Simulation summary

Formula & Symmetry & Theory & Result \\
\hline
NiRhPt$_{2}$ & P4/mmm & r2SCAN meta-GGA & elastic constant C$_{11}$ 408 GPa; elastic constant C$_{12}$ 149 GPa; elastic constant C$_{13}$ 194 GPa; elastic constant C$_{33}$ 304 GPa; elastic constant C$_{44}$ 139 GPa; elastic constant C$_{66}$ 81.9 GPa \\
Ba$_{3}$Cu$_{2}$Sb$_{4}$ & C2/m & r²SCAN+rVV10 & elastic constant C$_{46}$ 2.0 GPa \\
LaNiSi$_{3}$ & I4mm & r2SCAN meta-GGA & elastic constant C$_{11}$ 191 GPa; elastic constant C$_{12}$ 74.0 GPa; elastic constant C$_{13}$ 73.0 GPa; elastic constant C$_{33}$ 211 GPa; elastic constant C$_{44}$ 84.9 GPa; elastic constant C$_{66}$ 74.0 GPa \\
Rb$_{2}$VO(P$_{2}$O$_{7}$) & P2$_{1}$2$_{1}$2$_{1}$ & r²SCAN+U & elastic constant C$_{44}$ 19.1 GPa; elastic constant C$_{55}$ 11.0 GPa; elastic constant C$_{66}$ 37.3 GPa \\
C14H16 & P-1 & r²SCAN+rVV10 & elastic constant C$_{11}$ 22.1 GPa; elastic constant C$_{12}$ 5.6 GPa; elastic constant C$_{13}$ 4.4 GPa; elastic constant C$_{22}$ 30.9 GPa; elastic constant C$_{23}$ 4.6 GPa; elastic constant C$_{33}$ 20.5 GPa \\
La$_{2}$Ni$_{3}$Zn$_{2}$ & C2/m & r2SCAN meta-GGA & elastic constant C$_{11}$ 89.0 GPa; elastic constant C$_{12}$ 60.0 GPa; elastic constant C$_{13}$ 77.9 GPa; elastic constant C$_{22}$ 160 GPa; elastic constant C$_{23}$ 55.9 GPa; elastic constant C$_{33}$ 114 GPa \\
NiIrGa & C2/m & r2SCAN meta-GGA & elastic constant C$_{46}$ -0.1 GPa \\
V$_{9}$Cu & Cmmm & r2SCAN meta-GGA & elastic constant C$_{11}$ 258 GPa; elastic constant C$_{12}$ 165 GPa; elastic constant C$_{13}$ 141 GPa; elastic constant C$_{22}$ 242 GPa; elastic constant C$_{23}$ 157 GPa; elastic constant C$_{33}$ 274 GPa \\
Y$_{2}$RuIr & Fm$\bar{3}$m & r2SCAN meta-GGA & elastic constant C$_{11}$ 222 GPa; elastic constant C$_{12}$ 86.1 GPa; elastic constant C$_{44}$ 53.8 GPa \\
Co$_{4}$ZnGa$_{5}$ & P4/mmm & r2SCAN meta-GGA & elastic constant C$_{11}$ 207 GPa; elastic constant C$_{12}$ 131 GPa; elastic constant C$_{13}$ 120 GPa; elastic constant C$_{33}$ 182 GPa; elastic constant C$_{44}$ 86.9 GPa; elastic constant C$_{66}$ 85.1 GPa \\
CaMg12 & I4/mmm & r2SCAN meta-GGA & elastic constant C$_{11}$ 78.7 GPa; elastic constant C$_{12}$ 12.1 GPa; elastic constant C$_{13}$ 20.4 GPa; elastic constant C$_{33}$ 66.3 GPa; elastic constant C$_{44}$ 23.7 GPa; elastic constant C$_{66}$ 20.3 GPa \\
Na3(HSO4)(SO4) & P21/c & r2SCAN meta-GGA & elastic constant C$_{44}$ 20.0 GPa; elastic constant C$_{55}$ 16.2 GPa; elastic constant C$_{66}$ 21.8 GPa; elastic constant C$_{15}$ -2.0 GPa; elastic constant C$_{25}$ -0.9 GPa; elastic constant C$_{35}$ 2.3 GPa \\